DFT results

## AcTe2 (actinium telluride) (P21/c)
HSE06 hybrid DFT results
calculated lowest direct bandgap: 1.09 eV
calculated energy gap including spin-orbit interaction: 0.32 eV